[r2SCAN+rVV10 shifted to the HSE06 gap] triclinic Pr3CBr5 (P-1) (remark: 4f levels left out): calculated optical absorption onset relative to Eg = 0.22 eV, direct absorption onset at α = 10 μm⁻¹ = 1.73 eV, direct-transition absorption coefficient α(589 nm) = 22 per μm, theoretical maximum power conversion efficiency of a 0.5 μm thick solar cell from direct absorption = 23.8 %
[r2SCAN+rVV10 shifted to the HSE06 gap] Rb3Tm3ThTe8 (R-3m) (remark: 4f levels left out): calculated optical absorption onset relative to Eg = 0.68 eV, direct absorption onset at α = 10 μm⁻¹ = 2.78 eV, direct-transition absorption coefficient α(589 nm) = 0.14 per μm, theoretical maximum power conversion efficiency of a 0.5 μm thick solar cell from direct absorption = 11.4 %
[r2SCAN shifted to the HSE06 gap] orthorhombic Li2PaO3 (Cmmm): calculated optical absorption onset relative to Eg = 0.33 eV, direct absorption onset at α = 10 μm⁻¹ = 2.66 eV, direct-transition absorption coefficient α(589 nm) = 1.6 per μm, theoretical maximum power conversion efficiency of a 0.5 μm thick solar cell from direct absorption = 23.2 %
[r2SCAN shifted to the HSE06 gap] monoclinic Gd3BiO3 (C2/m): calculated optical absorption onset relative to Eg = 0.14 eV, direct-transition absorption coefficient α(589 nm) = 11 per μm, theoretical maximum power conversion efficiency of a 0.5 μm thick solar cell from direct absorption = 25.0 %
[r2SCAN shifted to the HSE06 gap] orthorhombic LiTlPbO4 (Imma): calculated optical absorption onset relative to Eg = 1.03 eV, direct absorption onset at α = 10 μm⁻¹ = 3.38 eV, direct-transition absorption coefficient α(589 nm) = 0.028 per μm, theoretical maximum power conversion efficiency of a 0.5 μm thick solar cell from direct absorption = 6.4 %
[r2SCAN shifted to the HSE06 gap] monoclinic Sr7Ir4O15 (P21): calculated optical absorption onset relative to Eg = 0.09 eV, direct-transition absorption coefficient α(589 nm) = 7.8 per μm, theoretical maximum power conversion efficiency of a 0.5 μm thick solar cell from direct absorption = 30.2 %
[r2SCAN shifted to the HSE06 gap] rhombohedral Ca3SF3 (R-3): calculated optical absorption onset relative to Eg = 0.33 eV, direct absorption onset at α = 10 μm⁻¹ = 2.21 eV, direct-transition absorption coefficient α(589 nm) = 0.00 per μm, theoretical maximum power conversion efficiency of a 0.5 μm thick solar cell from direct absorption = 15.5 %
[r2SCAN shifted to the HSE06 gap] Ba3Si4P6 (P21/m): calculated optical absorption onset relative to Eg = 0.90 eV, direct absorption onset at α = 10 μm⁻¹ = 2.72 eV, direct-transition absorption coefficient α(589 nm) = 1.9 per μm, theoretical maximum power conversion efficiency of a 0.5 μm thick solar cell from direct absorption = 12.0 %
[r2SCAN shifted to the HSE06 gap] chalcopyrite AgAlSe2: calculated optical absorption onset relative to Eg = 0.19 eV, direct absorption onset at α = 10 μm⁻¹ = 3.74 eV, direct-transition absorption coefficient α(589 nm) = 0.00 per μm, theoretical maximum power conversion efficiency of a 0.5 μm thick solar cell from direct absorption = 12.8 %
[r2SCAN+rVV10 shifted to the HSE06 gap] orthorhombic Sr2Sb2S5 (Ima2): calculated optical absorption onset relative to Eg = 0.20 eV, direct absorption onset at α = 10 μm⁻¹ = 2.11 eV, direct-transition absorption coefficient α(589 nm) = 9.8 per μm, theoretical maximum power conversion efficiency of a 0.5 μm thick solar cell from direct absorption = 27.1 %
[r2SCAN shifted to the HSE06 gap] orthorhombic Pb3Y2Sn3S12 (Pmc21): calculated optical absorption onset relative to Eg = 0.53 eV, direct absorption onset at α = 10 μm⁻¹ = 2.74 eV, direct-transition absorption coefficient α(589 nm) = 2.6 per μm, theoretical maximum power conversion efficiency of a 0.5 μm thick solar cell from direct absorption = 18.9 %
[r2SCAN shifted to the HSE06 gap] PmSmHo2N4 (P2/m) (remark: 4f levels left out): calculated optical absorption onset relative to Eg = 0.23 eV, direct absorption onset at α = 10 μm⁻¹ = 1.07 eV, direct-transition absorption coefficient α(589 nm) = 23 per μm, theoretical maximum power conversion efficiency of a 0.5 μm thick solar cell from direct absorption = 20.3 %
[r2SCAN shifted to the HSE06 gap] hexagonal La3AuSiS7 (P63): calculated optical absorption onset relative to Eg = 0.49 eV, direct absorption onset at α = 10 μm⁻¹ = 3.44 eV, direct-transition absorption coefficient α(589 nm) = 0.00 per μm, theoretical maximum power conversion efficiency of a 0.5 μm thick solar cell from direct absorption = 4.8 %
[r2SCAN+rVV10 shifted to the HSE06 gap] orthorhombic Sr2BiGaTe5 (Cmc21): calculated optical absorption onset relative to Eg = 0.23 eV, direct absorption onset at α = 10 μm⁻¹ = 2.38 eV, direct-transition absorption coefficient α(589 nm) = 8.1 per μm, theoretical maximum power conversion efficiency of a 0.5 μm thick solar cell from direct absorption = 25.9 %
[r2SCAN shifted to the HSE06 gap] monoclinic P3TeO9 (Cc): calculated optical absorption onset relative to Eg = 1.68 eV, direct absorption onset at α = 10 μm⁻¹ = 3.93 eV, direct-transition absorption coefficient α(589 nm) = 0.00 per μm, theoretical maximum power conversion efficiency of a 0.5 μm thick solar cell from direct absorption = 0.1 %
[r2SCAN+rVV10 shifted to the HSE06 gap] orthorhombic AgAu2PS4 (I222): calculated optical absorption onset relative to Eg = 0.65 eV, direct absorption onset at α = 10 μm⁻¹ = 3.12 eV, direct-transition absorption coefficient α(589 nm) = 0.00 per μm, theoretical maximum power conversion efficiency of a 0.5 μm thick solar cell from direct absorption = 10.3 %